First-principles data

- monoclinic V₂Nb₂S₅Se₃ (space group Pm): HSE06+D3(BJ) calculated band gap 0.00 eV